Computed values

crystal; space group; method; Fermi-level DOS including spin-orbit effects [per eV per atom]
La2Y3ScTe6; C2/m; r2SCAN+rVV10; 0.65
Au2 In1 Mg1; Pm; DFT (r2SCAN); 0.32
Al1 Ga1 Ta1; Cmcm; DFT (r2SCAN); 0.28
Au5 Sc1 Zn6; Immm; DFT (r2SCAN); 0.28